First-principles data

When HfMoN (P3m1) is calculated with PET-OMat-S (machine-learned potential), the lowest zone-center optical phonon frequency (negative if imaginary) is 111.9 cm-1.